Computed values

Al2MoO6 (P42/mnm)
functional: PET-MAD-S 1.6 (machine-learned potential)
volume of the unit cell (18 atoms): 172.7 Å³
volume per atom: 9.595 Å³

monoclinic Sr2CaAu3Si6 (C2/m, No. 12)
functional: PBEsol
volume of the unit cell: 496.4 Å³
number of atoms in the cell: 24

trigonal ThHf2O6 (P-31m, No. 162)
functional: SevenNet-0 (machine-learned potential)
volume of the unit cell: 128.2 Å³
number of formula units Z: 1

orthorhombic Li4VS4 (Pnma, No. 62)
functional: r2SCAN+rVV10
volume of the unit cell: 660.6 Å³
number of formula units Z: 4

orthorhombic VWO5 (Amm2, No. 38)
functional: CHGNet 0.3.0 (machine-learned potential)
volume of the unit cell (14 atoms): 185.8 Å³

orthorhombic Zn4SSe2Te (Pmm2, No. 25)
functional: PET-OMAD-S (machine-learned potential)
volume of the unit cell: 183.0 Å³
number of atoms in the cell: 8

trigonal InNi8CuSn2 (P3m1, No. 156)
functional: MACE-MPA-0 (machine-learned potential)
volume of the unit cell: 157.8 Å³
number of formula units Z: 1
volume per atom: 13.15 Å³

monoclinic Pt2Co2SiGe3 (Pm, No. 6)
functional: PET-OMat-S (machine-learned potential)
volume of the unit cell (8 atoms): 117.5 Å³

monoclinic YSb3Se6 (P21/c, No. 14)
functional: r2SCANh
volume of the unit cell: 1199 Å³
number of formula units Z: 4

vacancy-ordered double perovskite Rb2PtCl6 (Fm-3m)
functional: MACE-MPA-0 (machine-learned potential)
volume of the unit cell: 1113 Å³
number of atoms in the cell: 36

Ti2Co4CuRh (P4/mmm)
functional: PBEsol
volume of the unit cell (Z = 2): 186.5 Å³

hexagonal Mn2RhCoGe2 (P-6m2, No. 187)
functional: PET-OMat-S (machine-learned potential)
volume of the unit cell: 79.97 Å³
number of formula units Z: 1

tetragonal RbLi2Mn3SbAs2 (P4/nmm, No. 129)
functional: r2SCAN
volume of the unit cell: 404.3 Å³
number of formula units Z: 2
volume per atom: 22.46 Å³

B33 TiNi (Cmcm, No. 63)
functional: r2SCAN
volume of the unit cell: 108.2 Å³
number of atoms in the cell: 8

tetragonal MgScHf (P4/nmm, No. 129)
functional: r2SCAN-L
volume of the unit cell (Z = 2): 135.7 Å³

GeW7S16 (P-6m2)
functional: HSE06+D3
volume of the unit cell: 411.8 Å³
number of formula units Z: 1
volume per atom: 17.16 Å³

BiCu8Ga7O16 (C2/m)
functional: r2SCANh
volume of the unit cell: 734.7 Å³
number of formula units Z: 2

monoclinic Li2Cr3VO8 (C2/m, No. 12)
functional: PBE+U
volume of the unit cell: 295.1 Å³
number of formula units Z: 2

monoclinic Ga6P2As3Sb (Cm, No. 8)
functional: PBEsol
volume of the unit cell: 543.9 Å³
number of atoms in the cell: 24

CsSc2Te4 (P2/m)
functional: r2SCAN
volume of the unit cell (7 atoms): 273.8 Å³

tetragonal HfZr2Pt4Bi4 (I-42m, No. 121)
functional: r2SCAN
volume of the unit cell (22 atoms): 540.5 Å³

AlTi4Si2N8 (R-3m)
functional: r2SCAN
volume of the unit cell (hexagonal axes): 439.6 Å³
number of atoms in the cell: 45

tetragonal Ir2ZnSn (I4/mmm, No. 139)
functional: r2SCAN
volume of the unit cell (8 atoms): 122.1 Å³

M'-LuTaO4
functional: MACE-MPA-0 (machine-learned potential)
remark: doubtful: this method may have relaxed the cell to another structure than the given one
volume of the unit cell (12 atoms): 151.5 Å³

monoclinic Ag3Ga2Al2 (C2/m, No. 12)
functional: r2SCAN
volume of the unit cell: 250.0 Å³
number of atoms in the cell: 14
volume per atom: 17.86 Å³

NaLiTe (P4/nmm)
functional: mBEEF
volume of the unit cell: 144.7 Å³
number of formula units Z: 2

Sc2Cu9Ga (P4/mmm)
functional: r2SCAN
volume of the unit cell: 161.6 Å³
number of formula units Z: 1
volume per atom: 13.47 Å³

cubic V (Pm-3n, No. 223)
functional: r2SCAN
volume of the unit cell (8 atoms): 108.5 Å³

cubic K2SnCl6
functional: MACE-MPA-0 (machine-learned potential)
volume of the unit cell (36 atoms): 1064 Å³

monoclinic AgAl3O5 (C2/m, No. 12)
functional: r2SCAN
volume of the unit cell (Z = 4): 356.4 Å³
volume per atom: 9.900 Å³

rhombohedral Li3AuCl4 (R3m, No. 160)
functional: vdW-DF2
volume of the unit cell (hexagonal axes, Z = 3): 541.7 Å³

tetragonal LaAuBi2 (P4/nmm, No. 129)
functional: r2SCAN
volume of the unit cell (Z = 2): 225.8 Å³